Computed values

Q: What does r2SCAN meta-GGA give for In5N4P (R3m)?
A: The cell volume V (hexagonal axes, Z = 3) is 521.5 Å³ and the volume per atom is 17.38 Å³.

Task: estimate the HSE06+D3 result for rhombohedral CuI (R-3m).
Answer: cell volume V (hexagonal axes, 12 atoms) 301.7 Å³ and volume per atom 25.14 Å³

Q: What does r2SCAN meta-GGA give for Os2Ir3 (R-3m)?
A: The cell volume V (hexagonal axes) is 212.1 Å³ and the number of formula units Z is 3.

Task: estimate the LAK result for BaAg2SnS4 (I222).
Answer: cell volume V (Z = 2) 427.7 Å³

Q: What does HISS give for Ga2AlB2P5 (R3m)?
A: The cell volume V (hexagonal axes) is 496.3 Å³, the number of formula units Z is 3 and the volume per atom is 16.54 Å³.

Q: What does DFT (PBE) give for vanadium-gallium (P63/mmc)?
A: The cell volume V is 111.9 Å³ and the number of formula units Z is 2.

Q: What does GAM give for Na2HfBr6 (C2/m)?
A: The cell volume V (Z = 2) is 596.5 Å³.

Q: What does DFT-LDA give for Ga4P2AsSb (Cm)?
A: The cell volume V (16 atoms) is 355.7 Å³.

Q: What does r2SCAN meta-GGA give for LaMn4Si2 (P42/mnm)?
A: The cell volume V (14 atoms) is 243.5 Å³ and the volume per atom is 17.39 Å³.

Task: estimate the HSE06 hybrid DFT result for Na2In2GeS6 (Cc).
Answer: cell volume V 1149 Å³, number of atoms in the cell 44 and volume per atom 26.12 Å³

Task: estimate the r2SCAN+rVV10 result for antiperovskite Tm3InN.
Answer: cell volume V (Z = 1) 102.7 Å³

Q: What does SevenNet-l3i5 (machine-learned potential) give for Ag2SbGaSe4 (Fmm2)?
A: The cell volume V is 912.6 Å³ and the number of atoms in the cell is 32.

Task: estimate the r2SCAN+rVV10 result for Ag3AuO2 (C2/m).
Answer: cell volume V 205.7 Å³ and number of formula units Z 2

Q: What does PET-MAD-S 1.6 (machine-learned potential) give for ZnInGa (P4/nmm)?
A: The cell volume V (6 atoms) is 117.1 Å³.

Task: estimate the r2SCAN meta-GGA result for Ba3Cu2O5 (Immm).
Answer: cell volume V (Z = 2) 324.8 Å³

Q: What does MACE-MPA-0 (machine-learned potential) give for NiAuSn4 (P4/mmm)?
A: The cell volume V is 142.3 Å³ and the number of atoms in the cell is 6.